{"formula": "CoIr₅", "sg": "No. 123", "xc": "DFT-PBEsol", "volume of the conventional unit cell [Å³]": 80.80, "number of formula units Z": 1}
{"formula": "Ta₂O₅ (tantalum pentoxide)", "sg": "No. 65", "xc": "DFT-HSE06", "volume of the conventional unit cell (14 atoms) [Å³]": 192.2}
{"formula": "Lu2Sc6SbAs7", "sg": "Imm2", "xc": "SevenNet-l3i5 (machine-learned potential)", "cell volume (32 atoms) [Å³]": 703.6}
{"formula": "MgIrGe", "sg": "P4/nmm", "xc": "DFT-r2SCAN", "conventional cell volume (Z = 2) [Å³]": 102.8}
{"formula": "ZrSSe", "sg": "No. 156", "xc": "optB88-vdW", "volume of the conventional unit cell (Z = 1) [Å³]": 72.70}
{"formula": "Li₁₈ZnNi₃Mn₄(CO₃)₈F₁₈", "sg": "No. 2", "xc": "DFT-r2SCAN", "cell volume [Å³]": 677.9, "number of atoms in the cell": 76}
{"formula": "MnPtCu₂", "sg": "No. 139", "xc": "DFT-r2SCAN", "unit cell volume [Å³]": 105.9, "number of formula units Z": 2}
{"formula": "La₂ZnPtO₆", "sg": "No. 148", "xc": "SevenNet-0 (machine-learned potential)", "volume of the unit cell (hexagonal axes, Z = 3) [Å³]": 387.0}
{"formula": "HfNbPt₂Si₂", "sg": "No. 31", "xc": "DFT-r2SCAN", "unit cell volume (12 atoms) [Å³]": 186.5}
{"formula": "Ba₂SrZr₃O₉", "sg": "No. 65", "xc": "DFT-PBEsol", "unit cell volume (30 atoms) [Å³]": 435.5}
{"formula": "Si₂B₂O₇", "sg": "No. 8", "xc": "DFT-r2SCAN", "unit cell volume [Å³]": 3511, "number of atoms in the cell": 154}
{"formula": "RbCd₃Br₇", "sg": "No. 12", "xc": "r2SCAN+rVV10", "cell volume V (Z = 2) [Å³]": 660.9}
{"formula": "Y₂Ru₃Cu", "sg": "No. 166", "xc": "DFT-r2SCAN", "unit cell volume (hexagonal axes, Z = 3) [Å³]": 311.8}
{"formula": "CoNi₃Cu₂Sn₂", "sg": "No. 6", "xc": "MACE-MPA-0 (machine-learned potential)", "unit-cell volume [Å³]": 106.3, "number of atoms in the cell": 8, "volume per atom [Å³]": 13.29}
{"formula": "BaLaCuS₃", "sg": "No. 11", "xc": "DFT-r2SCAN", "cell volume V (Z = 2) [Å³]": 316.9}
{"formula": "B2 RhY", "sg": "Pm-3m", "xc": "PET-OMAD-S (machine-learned potential)", "unit cell volume [Å³]": 38.61, "number of formula units Z": 1, "volume per atom [Å³]": 19.30}
{"formula": "Hf4GaPN2", "sg": "P-6m2", "xc": "DFT-r2SCAN", "volume of the conventional unit cell (Z = 1) [Å³]": 120.0, "volume per atom [Å³]": 15.00}
{"formula": "ScPt2Ag", "sg": "I4/mmm", "xc": "r2SCAN+SOC", "cell volume (Z = 2) [Å³]": 131.3}
{"formula": "BaHgSe₂", "sg": "No. 26", "xc": "r2SCAN+rVV10", "conventional cell volume [Å³]": 496.2, "number of formula units Z": 4}
{"formula": "Hg3S2Te", "sg": "P3m1", "xc": "PET-OMAD-S+D3(BJ) (machine-learned potential)", "conventional cell volume [Å³]": 163.5, "number of formula units Z": 1, "volume per atom [Å³]": 27.25}
{"formula": "Ca₂WSeO₈", "sg": "No. 13", "xc": "DFT-r2SCAN", "volume of the unit cell [Å³]": 307.2, "number of formula units Z": 2, "volume per atom [Å³]": 12.80}
{"formula": "LiMnRuBr₆", "sg": "No. 163", "xc": "r2SCAN+U+rVV10", "conventional cell volume [Å³]": 431.6, "number of atoms in the cell": 18}
{"formula": "LaNbSi", "sg": "No. 129", "xc": "rev-vdW-DF2", "conventional cell volume (6 atoms) [Å³]": 135.7}
{"formula": "Cu3Au-type PtCu₃", "xc": "PET-MAD-S 1.6 (machine-learned potential)", "volume of the unit cell [Å³]": 50.05, "number of atoms in the cell": 4}